Simulation summary

Compound & Space group & System & Functional & Remark & Result \\
\hline
intermetallic NiCu3Mg2 & P-3m1 & with the lattice vectors of NiCu3Al2 & HSE06 & - & mean density of states in a window of roughly ±0.2 eV centred on E_F 0.328 states/eV per atom \\
(UO2)2(C2O4)(OH)2·2H2O & P-1 & n-type conduction & HSE06 + SOC & The electrons are so heavy that they may hop rather than move in bands, which the calculation assumes & peak τ-scaled power factor σS²/τ at 300 K 2.3 ×10¹⁰ W/(m K² s); peak τ-scaled power factor σS²/τ at 600 K 1.6 ×10¹⁰ W/(m K² s); peak τ-scaled power factor σS²/τ at 900 K 1.2 ×10¹⁰ W/(m K² s) \\
Ta2Ru5CuB2 & P4/mbm & - & r2SCAN & - & Cu quadrupolar coupling magnitude 2.14 MHz; highest Cu NQR frequency 1.07 MHz; V_zz(B) 0.30 ×10²¹ V/m²; η of the EFG at B 0.60; B quadrupolar coupling magnitude 0.295 MHz; highest B NQR frequency 0.156 MHz \\
Cd4Mg2SSe4Te & C2/m & (001) in-plane biaxial strain of -1.5% & HSE06 & - & volume per atom 22 Å³/atom \\
intermetallic HfTi2Rh3 & P4/mmm & - & r2SCAN & - & ω_p 3.63 eV; rms Fermi velocity ⟨v_F²⟩^(1/2) 3.31 ×10⁵ m/s; ρ_0λ product 13.5 ×10⁻¹⁶ Ω m²; ω_p,min 2.44 eV; plasma frequency along the direction where it is highest 4.10 eV; ρλ product along the best axis 11.1 ×10⁻¹⁶ Ω m² \\
intermetallic SrMgGa2 & R3m & - & SevenNet-l3i5 (machine-learned potential) & - & lowest Γ-point phonon frequency excluding acoustic modes (imaginary reported as negative) 76.01 1/cm \\
dysprosium rhodium boride DyRh3B2 & P6/mmm & (0001)-oriented surface, outermost layer a half layer of DyB2, subsurface 3 Rh & r2SCAN & - & specific surface energy 2.3 J/m^2 \\
P6Sb4Se18 & P2_1/c & - & r2SCAN+rVV10 shifted to the HSE06 gap & - & refractive index in the long-wavelength limit 3.04; electronic part of the relative permittivity (ε_el) 9.26; refractive index at a wavelength of 589 nm 3.62; long-wavelength Δn 0.228; birefringence value (Δn) at λ = 589 nm 0.365; optical absorption edge at 1 μm⁻¹ (direct transitions only) 2.23 eV \\